According to r²SCAN+rVV10, the tetragonal Al2SiTe(001) surface (No. 122) (half a plane of Al termination above SiTe) has a surface energy σ of 1.09 J m-2.

At the r2SCAN level, monoclinic TlPaGeO5 (No. 15) shows a number of 2p electrons per oxygen atom in filled states of 4.8 and an O 2p-band center vs. VBM (occupied states) of -2.57 eV.

Experiment gives Be2B (Fm-3m) a formation enthalpy of -16.7 kcal/mol (298 K). At the AM05 level, antifluorite Be2B (Fm-3m) shows a formation energy of 0.08 eV per atom.

According to the RPA on formation and cohesion (on r²SCAN's orbitals), monoclinic Zn2TeS (No. 8) has a cohesive energy in the random-phase approximation of 2.56 eV per atom and a formation energy in the random phase approximation of -0.77 eV per atom.